First-principles data

At the r2SCAN with HSE06 band edges level, an O self-interstitial in Nb3AgO8 (space group Ibam, No. 72) (remark: further charges may be stable) shows a unpaired electrons (charge +1) of 1, a unpaired electrons (charge 0) of 0.00 and a unpaired electrons (charge -2) of 0.00.
According to r2SCAN with HSE06 band edges, a Mg-on-Ti antisite in Ti3Mg2O8 (space group P6_3mc, No. 186) (remark: further charges may be stable) has a unpaired electrons (charge 0) of 2, a unpaired electrons (charge -1) of 1 and a unpaired electrons (charge -2) of 0.00.
According to r2SCAN with HSE06 band edges, a Ni-on-Cu antisite in lapieite (NiCuSbS3) has a unpaired electrons (charge +1) of 2, a unpaired electrons (charge 0) of 1 and a unpaired electrons (charge -1) of 0.00.
At the r2SCAN with HSE06 band edges level, an O self-interstitial in Ga2ZnO4 (space group Imma, No. 74) (remark: further charges may be stable) shows a unpaired electrons (charge 0) of 0.00, a unpaired electrons (charge -1) of 1 and a unpaired electrons (charge -2) of 0.00.
According to r2SCAN with HSE06 band edges, a Mg self-interstitial in ZnMg3O4 (space group P4/mmm, No. 123) (remark: further charges may be stable) has a unpaired electrons (charge +2) of 0.00 and a unpaired electrons (charge +1) of 1.
According to r2SCAN with HSE06 band edges, a Nb-on-Sn antisite in foordite Nb2SnO6 (remark: further charges may be stable) has a unpaired electrons (charge +3) of 0.00, a unpaired electrons (charge +2) of 1 and a unpaired electrons (charge +1) of 2.
At the r2SCAN with HSE06 band edges level, vanadium incorporated on the Sr sublattice in SnSr2 (space group Pnma, No. 62) (crystallographic site 4c, frac. coords. [0.15, 0.25, 0.57]) shows a unpaired electrons (charge +1) of 2, a unpaired electrons (charge 0) of 3 and a unpaired electrons (charge -1) of 4.
According to r2SCAN with HSE06 band edges, Mg on Li's site in Li5TaO5 (space group C2/m) (site 4i at 0.29 0 0.15) (remark: further charges may be stable) has a unpaired electrons (charge +1) of 0.00 and a unpaired electrons (charge 0) of 1.
According to r2SCAN with HSE06 band edges, Ga incorporated on the Ge sublattice in trirutile Li2GeF6 (remark: further charges may be stable) has a unpaired electrons (charge 0) of 1 and a unpaired electrons (charge -1) of 0.00.
According to r2SCAN+rVV10 with HSE06 band edges, an As-on-Ga antisite in Ga2InAs3 (space group Cc, No. 9) (4a site at (0.0, 0.42, -0.0)) has a unpaired electrons (charge +2) of 0.00, a unpaired electrons (charge +1) of 1 and a unpaired electrons (charge 0) of 0.00.
At the r2SCAN with HSE06 band edges level, C on O's site in KBePO4 (space group Pna21) (site 4a at 0.01 0.59 0.01) shows a unpaired electrons (charge +2) of 0.00, a unpaired electrons (charge +1) of 1, a unpaired electrons (charge 0) of 0.00, a unpaired electrons (charge -1) of 1 and a unpaired electrons (charge -2) of 0.00.
According to r2SCAN with HSE06 band edges, an As-on-B antisite in cristobalite-type BAsO4 (remark: further charges may be stable) has a unpaired electrons (charge +2) of 0.00, a unpaired electrons (charge +1) of 1 and a unpaired electrons (charge 0) of 0.00.
According to r2SCAN with HSE06 band edges, Fe on Cu's site in Cu2HgSiTe2S2 (space group C2) has a unpaired electrons (charge +1) of 4 and a unpaired electrons (charge 0) of 3.
At the r2SCAN+rVV10 with HSE06 band edges level, a missing Cd atom in AlCdCuTe3 (space group Cm, No. 8) shows a unpaired electrons (charge 0) of 0.00, a unpaired electrons (charge -1) of 1 and a unpaired electrons (charge -2) of 0.00.
At the r2SCAN with HSE06 band edges level, Li incorporated on the Sr sublattice in Al4Sc2Sr6O15 (space group C2, No. 5) (crystallographic site 4c, frac. coords. [0.17, 0.53, 0.5]) shows a unpaired electrons (charge +1) of 0.00, a unpaired electrons (charge 0) of 1 and a unpaired electrons (charge -1) of 0.00.
At the r2SCAN with HSE06 band edges level, a missing N atom in chalcopyrite BeGeN2 shows a unpaired electrons (charge +1) of 0.00, a unpaired electrons (charge 0) of 1 and a unpaired electrons (charge -1) of 0.00.
At the r2SCAN+rVV10 with HSE06 band edges level, Al incorporated on the Mg sublattice in Mg4Te3S (space group Pmn2_1, No. 31) (2a site at (0, 0.83, 0.45)) shows a unpaired electrons (charge +1) of 0.00, a unpaired electrons (charge 0) of 1 and a unpaired electrons (charge -1) of 0.00.
According to r2SCAN+rVV10 with HSE06 band edges, Ba incorporated on the K sublattice in antifluorite PtK2Cl6 (remark: further charges may be stable) has a unpaired electrons (charge +1) of 0.00 and a unpaired electrons (charge 0) of 1.
According to r2SCAN with HSE06 band edges, Nb incorporated on the Hf sublattice in tetragonal HfO2 has a unpaired electrons (charge +1) of 0.00, a unpaired electrons (charge 0) of 1 and a unpaired electrons (charge -1) of 2.
At the r2SCAN+rVV10 with HSE06 band edges level, Sb on In's site in zinc-blende InSb (space group F-43m) (remark: further charges may be stable) shows a unpaired electrons (charge +2) of 0.00 and a unpaired electrons (charge +1) of 1.
According to r2SCAN with HSE06 band edges, Mg incorporated on the La sublattice in LaSiBO5 (space group P3_1, No. 144) (remark: further charges may be stable) has a unpaired electrons (charge 0) of 1 and a unpaired electrons (charge -1) of 0.00.
At the r2SCAN with HSE06 band edges level, Sb on Sn's site in ilmenite-type MgSnO3 (space group R-3) (remark: further charges may be stable) shows a unpaired electrons (charge +1) of 0.00 and a unpaired electrons (charge 0) of 1.
According to r2SCAN with HSE06 band edges, Mg incorporated on the Ga sublattice in SnGa4S7 (space group Pc, No. 7) (2a site at (0.5, 0.07, 0.0)) has a unpaired electrons (charge +1) of 0.00, a unpaired electrons (charge 0) of 1 and a unpaired electrons (charge -1) of 0.00.
According to r2SCAN with HSE06 band edges, Ta incorporated on the Ga sublattice in monoclinic Ga2O3 (Wyckoff position 4i (0.34, 0, 0.19)) (remark: further charges may be stable) has a unpaired electrons (charge +2) of 0.00 and a unpaired electrons (charge +1) of 1.
According to r2SCAN with HSE06 band edges, interstitial N in zinc-blende GaAs (space group F-43m) has a unpaired electrons (charge +1) of 0.00, a unpaired electrons (charge 0) of 1 and a unpaired electrons (charge -1) of 0.00.
At the r2SCAN+rVV10 with HSE06 band edges level, F on S's site in MgCd3S4 (space group P-43m) shows a unpaired electrons (charge +1) of 0.00, a unpaired electrons (charge 0) of 1 and a unpaired electrons (charge -1) of 0.00.
At the r2SCAN with HSE06 band edges level, a missing O atom in ULi4O5 (space group I4/m, No. 87) (8h site at (0.09, 0.71, 0)) shows a unpaired electrons (charge +2) of 0.00 and a unpaired electrons (charge +1) of 1.
At the r2SCAN with HSE06 band edges level, Ti incorporated on the Ta sublattice in wolframite-type TaGaO4 (space group P2/c, No. 13) (remark: further charges may be stable) shows a unpaired electrons (charge +3) of 0.00, a unpaired electrons (charge 0) of 1, a unpaired electrons (charge -1) of 0.00 and a unpaired electrons (charge -2) of 1.
At the r2SCAN+rVV10 with HSE06 band edges level, a missing Li atom in LiAlN4H8 (space group P2_1/c, No. 14) (remark: further charges may be stable) shows a unpaired electrons (charge 0) of 1 and a unpaired electrons (charge -1) of 0.00.
At the r2SCAN with HSE06 band edges level, Y on Cu's site in Y3CuSiS7 (space group P63) (remark: further charges may be stable) shows a unpaired electrons (charge +2) of 0.00 and a unpaired electrons (charge +1) of 1.
At the r2SCAN with HSE06 band edges level, Ti incorporated on the Si sublattice in HfSiO4 (space group I4_1/amd, No. 141) (remark: further charges may be stable) shows a unpaired electrons (charge 0) of 0.00, a unpaired electrons (charge -1) of 1 and a unpaired electrons (charge -2) of 2.
At the r2SCAN with HSE06 band edges level, a missing Zn atom in inverse spinel SnZn2O4 (space group Imma, No. 74) (crystallographic site 4c, frac. coords. [0.25, 0.25, 0.25]) (remark: further charges may be stable) shows a unpaired electrons (charge 0) of 0.00, a unpaired electrons (charge -1) of 1 and a unpaired electrons (charge -2) of 0.00.